orthorhombic NbO₆Sc₂Sr (space group Pmc2₁) was studied in DFT-PBEsol, where its cell volume V (Z = 2) equals 235.7 Å³.
Within DFT-PBEsol, trigonal In₃STe₂ (space group P-3m1) is found to have a cell volume V (Z = 1) of 160.0 Å³.
Within DFT-PBEsol, CrFe2Al (space group Fm-3m) is found to have a cell volume V (Z = 4) of 175.2 Å³.
Within DFT-r2SCAN, cubic CoMo₆Rh (space group Pm-3) is found to have a cell volume V (8 atoms) of 119.3 Å³ and a volume per atom of 14.91 Å³.
Within DFT-PBEsol, rock-salt LaO is found to have a cell volume V of 132.6 Å³ and a number of atoms in the cell of 8.
CeFeGe2 (space group Cmcm) was studied in PET-OMat-S (machine-learned potential), where its cell volume V equals 296.7 Å³ and its number of formula units Z equals 4.
rhombohedral Ba₅C₁₂N₁₂O₁₂Sr (space group R32) was studied in r²SCAN+rVV10, where its cell volume V (hexagonal axes, 126 atoms) equals 1673 Å³.
BiNi2O4 (space group Fd-3m) was studied in DFT-r2SCAN, where its cell volume V equals 668.6 Å³, its number of atoms in the cell equals 56 and its volume per atom equals 11.94 Å³.
Within PET-OMAD-S (machine-learned potential), In4AsP3 (space group Pm) is found to have a cell volume V of 208.7 Å³, a number of formula units Z of 1 and a volume per atom of 26.09 Å³.
Within DFT-r2SCAN, Ti3CSb (space group Cmcm) is found to have a cell volume V of 305.6 Å³ and a number of formula units Z of 4.
Within DFT-r2SCAN, orthorhombic F₂₂RaRu₂Xe₅ (space group Fmmm) is found to have a cell volume V (120 atoms) of 2345 Å³.
orthorhombic FNO (space group Pmn2₁) was studied in rev-vdW-DF2, where its cell volume V equals 87.90 Å³ and its number of atoms in the cell equals 6.
Within DFT-r2SCAN, rhombohedral CsS₂Y (space group R-3m) is found to have a cell volume V (hexagonal axes, Z = 3) of 349.9 Å³ and a volume per atom of 29.16 Å³.
tetragonal Au₂BaO₂ (space group I4/mmm) was studied in DFT-r2SCAN, where its cell volume V equals 639.4 Å³ and its number of atoms in the cell equals 20.
Within r²SCAN+rVV10, rhombohedral Se₃Tl₂ (space group R-3m) is found to have a cell volume V (hexagonal axes, 15 atoms) of 387.3 Å³.
tetragonal InMnPd₂ (space group I4/mmm) was studied in DFT (LDA), where its cell volume V equals 119.7 Å³, its number of atoms in the cell equals 8 and its volume per atom equals 14.96 Å³.
Within DFT-r2SCAN, tetragonal Ni₇Te₂Zn₄ (space group P4mm) is found to have a cell volume V (Z = 1) of 178.5 Å³.
Within MACE-MPA-0 (machine-learned potential), hexagonal B₂V (space group P6₃/mmc) is found to have a cell volume V (12 atoms) of 100.6 Å³ and a volume per atom of 8.382 Å³.
Within DFT-r2SCAN, cubic Al₁₂W (space group Im-3) is found to have a cell volume V (26 atoms) of 429.3 Å³.
Within DFT-PBEsol, orthorhombic BeCdHgTe₃ (space group Imm2) is found to have a cell volume V (12 atoms) of 357.9 Å³ and a volume per atom of 29.83 Å³.
trigonal Al₂SSe₃Tl₂ (space group P3m1) was studied in PET-OMat-S+D3(BJ) (machine-learned potential), where its cell volume V equals 208.7 Å³ and its number of atoms in the cell equals 8.
Within DFT-PBEsol, monoclinic HfO₄Ti (space group C2/m) is found to have a cell volume V of 304.8 Å³ and a number of atoms in the cell of 24.
cubic CoMn (space group Pm-3m) was studied in DFT-r2SCAN, where its cell volume V equals 22.92 Å³ and its number of formula units Z equals 1.
Within DFT-HSE06, CsBiNb2O7 (space group Pmc21) is found to have a cell volume V of 345.2 Å³ and a number of formula units Z of 2.
Within DFT-PBEsol, Ta6GeSi2 (space group P-62m) is found to have a cell volume V of 146.1 Å³ and a number of formula units Z of 1.
hexagonal B₆MgTi₂ (space group P6/mmm) was studied in DFT-PBEsol, where its cell volume V (Z = 1) equals 77.90 Å³ and its volume per atom equals 8.656 Å³.
cubic AlCr (space group Pm-3m) was studied in DFT-PBEsol (remark: not the ground state), where its cell volume V equals 27.17 Å³, its number of atoms in the cell equals 2 and its volume per atom equals 13.58 Å³.
hexagonal Au₂C₂TaV₂ (space group P6₃/mmc) was studied in DFT-r2SCAN, where its cell volume V (14 atoms) equals 182.3 Å³.
CoAl2 (space group Cmcm) was studied in DFT (LDA), where its cell volume V (12 atoms) equals 148.0 Å³.
orthorhombic Si₈Ti₂WZr (space group Amm2) was studied in DFT-PBEsol, where its cell volume V equals 347.4 Å³ and its number of atoms in the cell equals 24.
Within DFT-r2SCAN, cubic Pd₄Si₁₂Sr (space group Im-3) is found to have a cell volume V (34 atoms) of 591.6 Å³.
Within PET-OMat-S (machine-learned potential), LaCoPdSi2 (space group I-4m2) is found to have a cell volume V (10 atoms) of 173.6 Å³ and a volume per atom of 17.36 Å³.